First-principles data

Ag4AsSe3 [Cc] by r²SCAN -> mean Bader charge (Ag) 0.28 e, mean Bader charge (As) 0.33 e, mean Bader charge (Se) -0.49 e
Nb3TeBr3Cl4 [P3m1] by r2SCAN+rVV10 -> mean Bader charge (Nb) 1.50 e, mean Bader charge (Te) -0.38 e, mean Bader charge (Br) -0.56 e, mean Bader charge (Cl) -0.61 e